Computed values

1. SiO₂ (P4nc): r2SCAN+rVV10 unit cell volume (24 atoms) 345.1 Å³
2. VMnNi₆ (P4/mmm): r2SCAN+rVV10 unit cell volume (8 atoms) 87.20 Å³